Simulation summary

crystal	space group	theory	real part of the dielectric constant at a wavelength of 633 nm	ε$_2$ at 633 nm
Y$_3$MgPd$_3$	Cmcm	r2SCAN	-7.9	12